First-principles data

- trigonal GaGeSb (P-3m1), T/K = 600: r2SCAN+rVV10 cubic anharmonic force as a percentage of the harmonic force at classical thermal displacements 24, four-phonon percentage of the total scattering rate of heat-carrying phonons 22, coherence contribution to lattice thermal conductivity in percent 1
- rhombohedral ordered MgTe0.25Se0.75 (R3m), T/K = 300: r2SCAN+rVV10 cubic anharmonic force as a percentage of the harmonic force at classical thermal displacements 22, four-phonon percentage of the total scattering rate of heat-carrying phonons 16, coherence contribution to lattice thermal conductivity in percent 1
- Cu2ZrTeSeS (C2/m), at 300 K: r2SCAN meta-GGA cubic anharmonic force as a percentage of the harmonic force at classical thermal displacements 21, four-phonon percentage of the total scattering rate of heat-carrying phonons 7, coherence contribution to lattice thermal conductivity in percent 4
- trigonal VIn2Te4 (P-3m1), T/K = 300: r2SCAN+rVV10 cubic anharmonic force as a percentage of the harmonic force at classical thermal displacements 21, four-phonon percentage of the total scattering rate of heat-carrying phonons 10, coherence contribution to lattice thermal conductivity in percent 1
- monoclinic WDyO4Cl (C2/m), T/K = 300: r2SCAN meta-GGA cubic anharmonic force as a percentage of the harmonic force at classical thermal displacements 14, four-phonon percentage of the total scattering rate of heat-carrying phonons 20, coherence contribution to lattice thermal conductivity in percent 17
- monoclinic CrGeS3 (P21/m), T/K = 600: r2SCAN+rVV10 cubic anharmonic force as a percentage of the harmonic force at classical thermal displacements 24, four-phonon percentage of the total scattering rate of heat-carrying phonons 20, coherence contribution to lattice thermal conductivity in percent 5
- RbAuBr4 (P21/c), at 300 K: r2SCAN+rVV10 cubic anharmonic force as a percentage of the harmonic force at classical thermal displacements 22, four-phonon percentage of the total scattering rate of heat-carrying phonons 17, coherence contribution to lattice thermal conductivity in percent 34
- tetragonal In2BiSe4 (P4/nnc), T/K = 600: r2SCAN+rVV10 cubic anharmonic force as a percentage of the harmonic force at classical thermal displacements 27, four-phonon percentage of the total scattering rate of heat-carrying phonons 17, coherence contribution to lattice thermal conductivity in percent 17
- monoclinic YbKSiS4 (P21), T/K = 600: r2SCAN meta-GGA cubic anharmonic force as a percentage of the harmonic force at classical thermal displacements 27, four-phonon percentage of the total scattering rate of heat-carrying phonons 16, coherence contribution to lattice thermal conductivity in percent 25
- hexagonal KPuO5C (P63/mmc), T/K = 300: r2SCAN meta-GGA cubic anharmonic force as a percentage of the harmonic force at classical thermal displacements 15
- tetragonal Ga2FeS4 (I-42m), T/K = 600: r2SCAN meta-GGA cubic anharmonic force as a percentage of the harmonic force at classical thermal displacements 26, four-phonon percentage of the total scattering rate of heat-carrying phonons 13, coherence contribution to lattice thermal conductivity in percent 2
- monoclinic Ba2CsBr5 (P21/c), T/K = 300: r2SCAN+rVV10 cubic anharmonic force as a percentage of the harmonic force at classical thermal displacements 25, four-phonon percentage of the total scattering rate of heat-carrying phonons 13, coherence contribution to lattice thermal conductivity in percent 39
- beta-MoGe2, T/K = 600: r2SCAN meta-GGA cubic anharmonic force as a percentage of the harmonic force at classical thermal displacements 18, four-phonon percentage of the total scattering rate of heat-carrying phonons 28, coherence contribution to lattice thermal conductivity in percent 2
- tetragonal SnMnGeO6 (P42nm), T/K = 600: r2SCAN+U cubic anharmonic force as a percentage of the harmonic force at classical thermal displacements 18, four-phonon percentage of the total scattering rate of heat-carrying phonons 6, coherence contribution to lattice thermal conductivity in percent 7
- CaAl2Si2-type Mg2BaAs2, T/K = 300: r2SCAN+rVV10 cubic anharmonic force as a percentage of the harmonic force at classical thermal displacements 18, four-phonon percentage of the total scattering rate of heat-carrying phonons 7, coherence contribution to lattice thermal conductivity in percent 1
- BaSnOTe (Pnma), at 600 K: r2SCAN+rVV10 cubic anharmonic force as a percentage of the harmonic force at classical thermal displacements 29, four-phonon percentage of the total scattering rate of heat-carrying phonons 21, coherence contribution to lattice thermal conductivity in percent 33
- orthorhombic La2Se3 (Pnma), T/K = 600: r2SCAN+rVV10 cubic anharmonic force as a percentage of the harmonic force at classical thermal displacements 23, four-phonon percentage of the total scattering rate of heat-carrying phonons 12, coherence contribution to lattice thermal conductivity in percent 20
- Cs2HfS3 (Cmcm), at 300 K: r2SCAN+rVV10 cubic anharmonic force as a percentage of the harmonic force at classical thermal displacements 20, four-phonon percentage of the total scattering rate of heat-carrying phonons 19, coherence contribution to lattice thermal conductivity in percent 15
- CaCuMg14O16 (Pmmm), at 600 K: r2SCAN meta-GGA cubic anharmonic force as a percentage of the harmonic force at classical thermal displacements 18, four-phonon percentage of the total scattering rate of heat-carrying phonons 9
- rhombohedral VTiO3 (R3c), T/K = 300: r2SCAN+U cubic anharmonic force as a percentage of the harmonic force at classical thermal displacements 17, four-phonon percentage of the total scattering rate of heat-carrying phonons 3, coherence contribution to lattice thermal conductivity in percent 2
- monoclinic WZn2O4 (C2/c), T/K = 300: r2SCAN+U cubic anharmonic force as a percentage of the harmonic force at classical thermal displacements 15, four-phonon percentage of the total scattering rate of heat-carrying phonons 24, coherence contribution to lattice thermal conductivity in percent 22
- tetragonal Ag2SrO4 (I41/a), T/K = 600: r2SCAN meta-GGA cubic anharmonic force as a percentage of the harmonic force at classical thermal displacements 23, four-phonon percentage of the total scattering rate of heat-carrying phonons 9, coherence contribution to lattice thermal conductivity in percent 6
- tetragonal AlInMnS4 (I-4), T/K = 300: r2SCAN meta-GGA cubic anharmonic force as a percentage of the harmonic force at classical thermal displacements 18, four-phonon percentage of the total scattering rate of heat-carrying phonons 9, coherence contribution to lattice thermal conductivity in percent 1
- monoclinic IrPdSr2O6 (C2/m), T/K = 300: r2SCAN meta-GGA cubic anharmonic force as a percentage of the harmonic force at classical thermal displacements 16, four-phonon percentage of the total scattering rate of heat-carrying phonons 9, coherence contribution to lattice thermal conductivity in percent 4